magnesium mercury zinc telluride MgHg₂Zn₂Te₅ [C2, No. 5] by r²SCAN => cell volume 645.7 Å³, number of formula units Z 2
zinc-blende HgSe by GGA-PBEsol => volume of the conventional unit cell (8 atoms) 232.2 Å³
Hf₃NbCN₂ [I4mm, No. 107] by GGA-PBEsol => cell volume V (14 atoms) 181.6 Å³, volume per atom 12.97 Å³
Ca3S5O [Imm2] by MACE-MPA-0 (machine-learned potential) => conventional cell volume (18 atoms) 413.0 Å³